First-principles data

| compound | symmetry | method | result |
|---|---|---|---|
| LiBaTaO4 | P4/nmm | r2SCAN | unit-cell volume 187.7 Å³; number of atoms in the cell 14 |
| GePb5C2 | R3m | PET-MAD-S 1.6 (machine-learned potential) | unit-cell volume (hexagonal axes) 620.6 Å³; number of formula units Z 3 |
| NbMoN | P4/nmm | SevenNet-l3i5 (machine-learned potential) | unit-cell volume 76.84 Å³; number of atoms in the cell 6 |
| FeAlGe | P4/nmm | r2SCAN | unit-cell volume 87.18 Å³; number of atoms in the cell 6 |
| Ge4Si3C | Pm | r2SCAN+SOC | unit-cell volume 149.2 Å³; number of atoms in the cell 8 |
| HfNbS4 | P2/m | r2SCAN+rVV10 | unit-cell volume (6 atoms) 124.7 Å³ |
| YHBrI | P63mc | HSE06+D3 | unit-cell volume 198.6 Å³; number of atoms in the cell 8; volume per atom 24.83 Å³ |
| Ni | Fm-3m | LDA | unit-cell volume 40.17 Å³; number of atoms in the cell 4 |